{"formula": "AgCu2PS4", "sg": "Pmn21", "case": "S vacancy, site 4b at 0.22 0.66 0.63, in the growth that favours it most", "xc": "r2SCAN with HSE06 band edges", "remark": "further charges may be stable", "formation energy at the VBM for charge state 0 [eV]": 1.12}
{"formula": "N₅Ta₃", "sg": "Cmcm", "case": "F_N, site 8f at 0 0.05 0.12, in equilibrium with the phases into which the crystal would decompose", "xc": "r2SCAN with HSE06 band edges", "remark": "further charges may be stable", "formation energy at the VBM for charge state +2 [eV]": -3.42, "formation energy at the VBM for charge state +1 [eV]": -1.20, "formation energy at the VBM for charge state 0 [eV]": 1.04}
{"formula": "Ba₂O₇Si₂Zn", "sg": "C2/c", "case": "Si_Zn, in the growth that favours it most", "xc": "r2SCAN with HSE06 band edges", "remark": "further charges may be stable", "formation energy at the VBM for charge state +2 [eV]": -5.89, "formation energy at the VBM for charge state +1 [eV]": -0.86, "formation energy at the VBM for charge state 0 [eV]": 3.46}
{"formula": "ordered MgSe₀.₂S₀.₈", "sg": "I4/mmm", "case": "V_Se, in the growth that favours it most", "xc": "r2SCAN with HSE06 band edges", "remark": "further charges may be stable", "formation energy at the VBM for charge state +2 [eV]": -3.08, "formation energy at the VBM for charge state +1 [eV]": -1.15, "formation energy at the VBM for charge state 0 [eV]": 1.19}
{"formula": "C₂H₁₀As₂N₂O₄", "sg": "C2/c", "case": "F_O, site 8f at 0.16 0.5 0.52, in equilibrium with the phases into which the crystal would decompose", "xc": "r2SCAN+rVV10 with HSE06 band edges", "formation energy at the VBM for charge state +1 [eV]": -0.95, "formation energy at the VBM for charge state 0 [eV]": 1.43, "formation energy at the VBM for charge state -1 [eV]": 4.83}
{"formula": "PtS₂", "sg": "R-3m", "case": "Sᵢ, in the growth that favours it most", "xc": "r2SCAN+rVV10 with HSE06 band edges", "remark": "further charges may be stable", "formation energy at the VBM for charge state 0 [eV]": 0.71, "formation energy at the VBM for charge state -1 [eV]": 3.12, "formation energy at the VBM for charge state -2 [eV]": 5.39}
{"formula": "CdP₄", "sg": "P2₁/c", "case": "S_P, site 4e at 0.26 0.21 0.75, in the growth that favours it most", "xc": "r2SCAN with HSE06 band edges", "remark": "further charges may be stable", "formation energy at the VBM for charge state +1 [eV]": 0.76, "formation energy at the VBM for charge state -1 [eV]": 2.06}
{"formula": "double perovskite La₂O₆PtZn", "case": "Eu_La, in the growth that favours it most", "xc": "r2SCAN with HSE06 band edges", "formation energy at the VBM for charge state 0 [eV]": 0.16, "formation energy at the VBM for charge state -1 [eV]": 2.40}
{"formula": "zinc-blende CdTe", "sg": "F-43m", "case": "interstitial H, in the growth that favours it most", "xc": "r2SCAN+rVV10 with HSE06 band edges", "formation energy at the VBM for charge state +1 [eV]": 1.06, "formation energy at the VBM for charge state -1 [eV]": 3.36}
{"formula": "stannite Cu2HgSiTe4", "sg": "I-42m", "case": "Si on Cu's site, in the growth that favours it most", "xc": "r2SCAN+rVV10 with HSE06 band edges", "formation energy at the VBM for charge state +3 [eV]": 1.31, "formation energy at the VBM for charge state +2 [eV]": 1.59, "formation energy at the VBM for charge state +1 [eV]": 1.61, "formation energy at the VBM for charge state -1 [eV]": 2.97}
{"formula": "Ba3Al(BO3)3", "sg": "R-3", "case": "Si on B's site, in the growth that favours it most", "xc": "r2SCAN with HSE06 band edges", "formation energy at the VBM for charge state +1 [eV]": -2.55, "formation energy at the VBM for charge state 0 [eV]": 2.67, "formation energy at the VBM for charge state -1 [eV]": 7.16}
{"formula": "Bi₂O₉Sr₄", "sg": "P2₁/c", "case": "Sn_Bi, site 2b at 0.5 0 0, in equilibrium with the phases into which the crystal would decompose", "xc": "r2SCAN with HSE06 band edges", "remark": "further charges may be stable", "formation energy at the VBM for charge state +1 [eV]": 0.86, "formation energy at the VBM for charge state -1 [eV]": 2.54}